Calculated properties

MACE-MPA-0 (machine-learned potential) predicts that Pb4 Se4 Sn1 Te1 (No. 8) has a unit cell volume of 614.1 Å³ and a number of formula units Z of 2. PBE predicts that C3 Hf1 Ta2 (No. 164) has a volume of the conventional unit cell (6 atoms) of 68.64 Å³ and a volume per atom of 11.44 Å³. r2SCAN+D3 gives O6 Rb1 Te2 Y1 (No. 62) a unit cell volume of 700.8 Å³ and a number of formula units Z of 4. PBE gives Ge1 Sn2 Te3 (No. 164) a unit cell volume (6 atoms) of 184.1 Å³ and a volume per atom of 30.68 Å³. LDA gives S1 Se1 Si1 (No. 9) a unit cell volume of 270.2 Å³ and a number of atoms in the cell of 12. r2SCAN gives Cd1 O3 V1 (No. 63) a unit cell volume of 323.1 Å³ and a number of atoms in the cell of 20. r2SCAN gives Ge2 Hf3 Si4 Ti1 V2 (No. 25) a unit cell volume (12 atoms) of 189.1 Å³. PET-OMAD-S (machine-learned potential) gives As2 Ga3 P1 (No. 44) a unit cell volume (Z = 2) of 261.4 Å³. PET-OMAD-S (machine-learned potential) gives Cs4SnPbSb4 (I222) a unit cell volume of 925.6 Å³ and a number of formula units Z of 2. r2SCAN predicts that La6MoS12 (R-3) has a unit-cell volume (hexagonal axes, Z = 3) of 1516 Å³. LDA predicts that In1 Pd3 (No. 221) has a unit cell volume of 60.75 Å³ and a number of atoms in the cell of 4. PET-OMat-S (machine-learned potential) predicts that Ga4 P3 Sb1 (No. 186) has a unit cell volume of 367.1 Å³ and a number of formula units Z of 2. PBEsol predicts that O1 Sr2 Te1 (No. 123) has a volume of the unit cell (4 atoms) of 113.6 Å³. PBE predicts that Ni9 P5 Sr1 (No. 194) has a unit-cell volume of 394.5 Å³ and a number of formula units Z of 2. rVV10 gives S1 Se1 Zr1 (No. 8) a cell volume (Z = 8) of 591.3 Å³ and a volume per atom of 24.64 Å³. PET-MAD-S 1.6 (machine-learned potential) predicts that As3 Ga1 In2 (No. 156) has a cell volume of 159.5 Å³, a number of atoms in the cell of 6 and a volume per atom of 26.59 Å³. SevenNet-l3i5 (machine-learned potential) gives Ca1 F2 Hf1 O2 (No. 160) a cell volume V (hexagonal axes, Z = 3) of 224.9 Å³. PBEsol gives I6 Lu1 Na3 (No. 146) a unit-cell volume (hexagonal axes, Z = 3) of 1119 Å³ and a volume per atom of 37.31 Å³. HSE06 gives Zr2PdSi2 (Immm) a conventional cell volume (10 atoms) of 168.7 Å³. PBEsol predicts that Ir2 Nb1 V5 (No. 115) has a volume of the unit cell (Z = 1) of 110.8 Å³. PBE predicts that C1 Si5 (No. 38) has a cell volume V of 405.2 Å³ and a number of formula units Z of 4. r2SCAN predicts that La3AuO (Pnma) has a volume of the conventional unit cell (20 atoms) of 510.6 Å³ and a volume per atom of 25.53 Å³. OFR2 gives YRh2B2C (Fmmm) a unit cell volume of 292.1 Å³, a number of atoms in the cell of 24 and a volume per atom of 12.17 Å³. r2SCAN predicts that NiAu2In4 (R-3m) has a cell volume (hexagonal axes) of 449.6 Å³, a number of formula units Z of 3 and a volume per atom of 21.41 Å³.